Simulation summary

glassy Sn₀.₆In₀.₄O₁.₈
functional: r2SCAN+rVV10
remark: a learned potential made the glass
vibrational entropy at 300 K: 2.49 k_B per atom
zero-point vibrational energy: 65.8 meV/atom

Sc₃Zr₄TaN₈ [R-3m, no. 166]
functional: r2SCAN
energy above the hull (EAH): 52 meV/atom
E_coh per atom: 7.02 eV/atom
DOS at E_F: 0.28 per eV per atom
bare Sommerfeld coefficient: 10.4 mJ/(mol K²)
calculated density: 7.13 g/cm3
formation energy with SOC: -1.954 eV/atom

Nb₄FeNi [P4/mcc, no. 124]
functional: r2SCAN
energy above the hull (EAH): 34 meV/atom
E_coh per atom: 5.90 eV/atom
DOS at E_F: 0.90 per eV per atom
bare Sommerfeld coefficient: 12.66 mJ/(mol K²)
calculated density: 8.55 g/cm3

Ca3AuZn3 [C2/m]
functional: r2SCAN
energy above the hull (EAH): 51 meV/atom
E_coh per atom: 2.43 eV/atom
DOS at E_F: 0.65 per eV per atom
bare Sommerfeld coefficient: 10.64 mJ/(mol K²)
calculated density: 5.06 g/cm3
formation energy with SOC: -0.428 eV/atom

FeSn with 6 of 12 Fe atoms replaced by Au and 5 of 12 Sn atoms by Al
functional: r2SCAN
remark: it fails the test of stability
volume change on formation from the elements: 2.56 %
formation energy: -0.0541 eV/atom
energy relative to competing phases: 0.1719 eV/atom

Ru2CoAl3 [P4/mmm], (101) surface, 5.6 Å film
functional: PBEsol+DMFT
Sommerfeld coefficient γ: 24.570 mJ/(mol K²)

VPdAu [C2/c, no. 15]
functional: PBEsol+DMFT
Sommerfeld coefficient γ: 9.216 mJ/(mol K²)

Ba2FeScO5 [P21/m]
functional: r2SCAN+U
constant-volume heat capacity at 50 K: 42.3 J/(mol K)
constant-volume heat capacity at 100 K: 98.1 J/(mol K)
constant-volume heat capacity at 200 K: 159.3 J/(mol K)
constant-volume heat capacity at 298 K: 186.3 J/(mol K)
constant-volume heat capacity at 600 K: 213.3 J/(mol K)
constant-volume heat capacity at 1000 K: 220.5 J/(mol K)

CeMn(AsO₄)₂ [I-4m2, no. 119]
functional: r2SCAN+U
vibrational entropy S_vib at T = 50 K: 19 J/(mol K)
vibrational entropy S_vib at T = 100 K: 71 J/(mol K)
vibrational entropy S_vib at T = 200 K: 174 J/(mol K)
vibrational entropy S_vib at T = 298 K: 257 J/(mol K)
vibrational entropy S_vib at T = 600 K: 433 J/(mol K)
vibrational entropy S_vib at T = 1000 K: 577 J/(mol K)

CaMnPd₆ [P4/mmm, no. 123]
functional: r2SCAN
energy above the hull (EAH): 40 meV/atom
E_coh per atom: 4.17 eV/atom
DOS at E_F: 0.77 per eV per atom
bare Sommerfeld coefficient: 14.56 mJ/(mol K²)
calculated density: 9.51 g/cm3

Rb₂LiGaF₆ [R-3m, no. 166]
functional: r2SCAN
vibrational entropy S_vib at T = 50 K: 27 J/(mol K)
vibrational entropy S_vib at T = 100 K: 88 J/(mol K)
vibrational entropy S_vib at T = 200 K: 196 J/(mol K)
vibrational entropy S_vib at T = 298 K: 278 J/(mol K)
vibrational entropy S_vib at T = 600 K: 440 J/(mol K)
vibrational entropy S_vib at T = 1000 K: 564 J/(mol K)

Ba₂Sb [I4/mmm, no. 139]
functional: r2SCAN+rVV10
energy above the hull (EAH): 22 meV/atom
E_coh per atom: 3.52 eV/atom
DOS at E_F: 0.45 per eV per atom
bare Sommerfeld coefficient: 3.18 mJ/(mol K²)
calculated density: 5.15 g/cm3
formation energy with SOC: -1.101 eV/atom
experiment: density 5.23 g/cm³ (La2Sb type, X-ray diffraction)

Sc₄Pt₄Bi₃Sb [P-43m, no. 215]
functional: PET-OMAD-S (machine-learned potential)
average linear thermal expansion coefficient at 300 K: 10.11 ppm/°C
Grüneisen parameter at 300 K: 1.799
heat capacity C_p at 300 K: 290.8 J/(mol K)
entropy (298.15 K): 450.4 J/(mol K)

Mg3WO6 [R-3], element: O
functional: harmonic phonons in HSE06 (as a correction to r2SCAN's)
ω_upper/ω_lower of the lowest phonon gap (HSE06, 1 if none): 1.09
ZPE (HSE06): 71.6 meV/atom
vibrational contribution to the entropy at T = 298 K at the HSE06 level: 173 J/(mol K)
HSE06 harmonic constant-volume heat capacity C_V at 298 K: 185 J/(mol K)
O-projected mean phonon frequency ⟨ω⟩ from HSE06: 459 cm-1
HSE06-calculated mean force constant of the oxygen sublattice: 240 N/m

Pt2Mo-type MoNi₂
functional: r2SCAN
lowest optical-branch frequency at the BZ center (negative for an imaginary mode): 156.3 cm-1
average linear thermal expansion coefficient at 300 K: 8.292 ppm/°C
Grüneisen parameter at 300 K: 1.946
heat capacity C_p at 300 K: 71.76 J/(mol K)
entropy (298.15 K): 86.73 J/(mol K)

PbCu₂CdTe₃S [Cm, no. 8]
functional: r2SCAN+rVV10, harmonic, at constant volume
harmonic vibrational heat capacity at 298 K calculated with r2SCAN: 192.0 J/(mol K)

LaPtAl [P-62m, no. 189]
functional: r2SCAN
energy above the hull (EAH): 13 meV/atom
E_coh per atom: 5.51 eV/atom
DOS at E_F: 0.65 per eV per atom
bare Sommerfeld coefficient: 4.56 mJ/(mol K²)
calculated density: 9.15 g/cm3
formation energy with SOC: -1.100 eV/atom

Cu₃Sn with 6 of 30 Cu atoms replaced by Au and 2 of 10 Sn atoms by Bi
functional: r2SCAN
remark: it fails the test of stability
volume change on formation from the elements: -7.83 %
formation energy: 0.0168 eV/atom
energy relative to competing phases: 0.081 eV/atom

LaTiAsO6 [P6322]
functional: r2SCAN+U, quasi-harmonic to first order, at constant pressure, with the electrons' part, if any
heat capacity at constant pressure at 300 K (r2SCAN+U): 165.6 J/(mol K)

BaHCl [P4/nmm, no. 129]
functional: r2SCAN
vibrational entropy S_vib at T = 50 K: 12.6 J/(mol K)
vibrational entropy S_vib at T = 100 K: 35.4 J/(mol K)
vibrational entropy S_vib at T = 200 K: 66.6 J/(mol K)
vibrational entropy S_vib at T = 298 K: 87.9 J/(mol K)
vibrational entropy S_vib at T = 600 K: 132.0 J/(mol K)
vibrational entropy S_vib at T = 1000 K: 168.0 J/(mol K)

Sr2RhCu3Sb4 [P-4m2]
functional: r2SCAN
energy above the hull (EAH): 121 meV/atom
E_coh per atom: 3.62 eV/atom
DOS at E_F: 0.36 per eV per atom
bare Sommerfeld coefficient: 8.5 mJ/(mol K²)
calculated density: 7.08 g/cm3
formation energy with SOC: -0.529 eV/atom

Gd₂CuO₄ [I4/mmm, no. 139], at 4 GPa
functional: PBEsol+DMFT
Sommerfeld coefficient γ: 3.332 mJ/(mol K²)

Fe₅SbAs₃ [Imm2, no. 44], +4.5% shear deformation between [001] and [100]
functional: PBEsol+DMFT
Sommerfeld coefficient γ: 93.06 mJ/(mol K²)

YbPu(BO₃)₂ [R-3, no. 148]
functional: r2SCAN
energy above the hull (EAH): 6 meV/atom
E_coh per atom: 6.61 eV/atom
DOS at E_F: 0.85 per eV per atom
bare Sommerfeld coefficient: 20.1 mJ/(mol K²)
calculated density: 7.22 g/cm3
formation energy with SOC: -3.142 eV/atom